{"compound": "GaNaGe2O6 pyroxene", "method": "HSE06 hybrid DFT", "volume of the unit cell [Å³]": 461.6, "number of formula units Z": 4}
{"compound": "MnSiO3", "space_group": "#15", "method": "r2SCAN+U", "volume of the unit cell [Å³]": 464.4, "number of atoms in the cell": 40, "volume per atom [Å³]": 11.61}
{"compound": "HgCa2O3", "space_group": "#71", "method": "MACE-MPA-0 (machine-learned potential)", "volume of the unit cell (12 atoms) [Å³]": 172.7}
{"compound": "Cu3Ti3Ta", "space_group": "#183", "method": "r2SCAN meta-GGA", "volume of the unit cell [Å³]": 102.6, "number of formula units Z": 1}
{"compound": "Zn8Ge", "space_group": "#139", "method": "r2SCAN+rVV10", "volume of the unit cell [Å³]": 264.1, "number of atoms in the cell": 18, "volume per atom [Å³]": 14.67}
{"compound": "Pt3CoLa4", "space_group": "#25", "method": "r2SCAN meta-GGA", "volume of the unit cell [Å³]": 197.9, "number of formula units Z": 1}
{"compound": "Mg6P3Br2Cl", "space_group": "#155", "method": "DFT (PBEsol)", "volume of the unit cell (hexagonal axes) [Å³]": 850.1, "number of formula units Z": 3, "volume per atom [Å³]": 23.61}
{"compound": "Mn2Mg2AsBr5", "space_group": "#166", "method": "r2SCAN+U+rVV10", "volume of the unit cell (hexagonal axes, Z = 6) [Å³]": 1516, "volume per atom [Å³]": 25.26}
{"compound": "ReWS3Se", "space_group": "P3m1", "method": "DFT-LDA", "volume of the unit cell (Z = 1) [Å³]": 104.9}
{"compound": "HfZrCl4", "space_group": "Pm", "method": "optB88-vdW", "volume of the unit cell [Å³]": 127.0, "number of formula units Z": 1}
{"compound": "ordered Ge0.4Si0.6", "space_group": "#12", "method": "Tersoff (force field)", "volume of the unit cell [Å³]": 420.4, "number of atoms in the cell": 20, "volume per atom [Å³]": 21.02}
{"compound": "NbBiPb2O6", "space_group": "#38", "method": "DFT (PBE)", "remark": "doubtful", "volume of the unit cell (Z = 2) [Å³]": 362.3, "volume per atom [Å³]": 18.11}
{"compound": "ordered MoTe0.25S0.25Se1.5", "space_group": "#8", "method": "r2SCAN+rVV10", "volume of the unit cell [Å³]": 502.0, "number of atoms in the cell": 24}
{"compound": "Na2Bi2US6", "space_group": "C2/m", "method": "r2SCAN+rVV10", "volume of the unit cell [Å³]": 558.4, "number of formula units Z": 2}
{"compound": "ZrBa2N2", "space_group": "#164", "method": "vdW-DF-cx", "volume of the unit cell (Z = 1) [Å³]": 107.2}
{"compound": "SnLaC", "space_group": "#129", "method": "MS2", "volume of the unit cell [Å³]": 140.1, "number of atoms in the cell": 6}
{"compound": "SnSTe", "space_group": "#10", "method": "rVV10", "volume of the unit cell [Å³]": 171.3, "number of atoms in the cell": 6, "volume per atom [Å³]": 28.55}
{"compound": "YCBr", "space_group": "#12", "method": "DFT (PBE)", "volume of the unit cell [Å³]": 288.8, "number of atoms in the cell": 12, "volume per atom [Å³]": 24.07}
{"compound": "InAgSr", "space_group": "#44", "method": "DFT (PBEsol)", "volume of the unit cell [Å³]": 317.7, "number of atoms in the cell": 12}
{"compound": "Au3AgNb", "space_group": "#8", "method": "r2SCAN meta-GGA", "volume of the unit cell (10 atoms) [Å³]": 173.7}
{"compound": "AlGaBN3", "space_group": "#44", "method": "HSEsol", "volume of the unit cell (Z = 2) [Å³]": 106.9}
{"compound": "FeMn2SbO6", "space_group": "#7", "method": "r2SCAN meta-GGA", "volume of the unit cell [Å³]": 215.2, "number of atoms in the cell": 20, "volume per atom [Å³]": 10.76}
{"compound": "Nb2PtTe6", "space_group": "#12", "method": "r2SCAN+D3(BJ)", "volume of the unit cell [Å³]": 474.8, "number of formula units Z": 2}
{"compound": "SrCN2", "space_group": "#166", "method": "AM05", "volume of the unit cell (hexagonal axes, Z = 3) [Å³]": 124.1}